Sr2RhIrN2 (space group Pmmm) by r²SCAN → energy above hull 0.0 meV/atom, cohesive energy 4.98 eV/atom, states at Fermi level 0.31 per eV per atom, unenhanced Sommerfeld coefficient 4.38 mJ/(mol K²), density 7.45 g/cm³, formation energy with spin-orbit coupling -0.686 eV/atom
Sr3CuFe2O8 (space group Pmm2) by r2SCAN+U → vibrational entropy (50 K) 20 J/(mol K), vibrational entropy (100 K) 81 J/(mol K), vibrational entropy (200 K) 216 J/(mol K), vibrational entropy (298 K) 325 J/(mol K), vibrational entropy (600 K) 546 J/(mol K), vibrational entropy (1000 K) 720 J/(mol K)